Computed values

DFT (PBEsol) gives Ti2Rh (I4/mmm) (-2% uniaxial strain along [001]) a cell volume per atom of 14.7 Å³/atom. r2SCAN+rVV10 predicts that Ni2Cu2Al (I4/mmm, tetragonal) (+2% biaxial strain in the (001) plane) has a N(E) within ~0.2 eV of EF of 0.456 states/eV per atom, an E(ε) − E(0) of 2.962 meV/atom and a half-trace of the in-plane stress tensor (compression negative) of 2.057 GPa. DFT (r2SCAN) predicts that Ca2Ni3AlSi4 (P-4m2, tetragonal) has a density of states at the Fermi level of 0.40 per eV per atom. r2SCAN+rVV10 gives LiNpSn2Br8 (P2/m) an electron m* at 20° relative to [10−1] of 18 mₑ and an electron effective mass at 22° from the normal to the bc plane of 47 mₑ. DFT (r2SCAN) predicts that Y2CuZn (P4/mmm, tetragonal) has a volume-normalized absorption cross section of a small nanosphere in water (400–700 nm) of 21 μm²/μm³ and a volume-normalized absorption cross section of a small nanosphere in water (700–1350 nm) of 8.8 μm²/μm³. DFT (r2SCAN) gives Y3Pd4Zn4 (Immm, orthorhombic) an unscreened Drude plasma energy of 3.93 eV, a minimum Drude plasma frequency over polarization directions of 3.38 eV, a lowest plasmon energy ħω_pl of 12.41 eV, a quasi-static Q_LSPR (−ε1/ε2) at 633 nm of 0.77, a solar absorptance of an opaque sample of 33 % and a light transmittance τv of a 10 nm layer of 33 %. r2SCAN+rVV10 shifted to the HSE06 gap gives C9H11ClCu2O10 (Cmcm) a static index of refraction (electronic only) of 1.61, an ion-clamped dielectric constant of 2.59, a n(589 nm) of 1.63, a static electronic birefringence of 0.223, a birefringence at 589 nm of 0.240 and an Abbe coefficient of 35. GFN1-xTB (tight binding) predicts that ordered GaP0.8Sb0.2 (Cm, monoclinic) (remark: without LO-TO splitting) has a top zone-centre optical mode of 334 cm-1.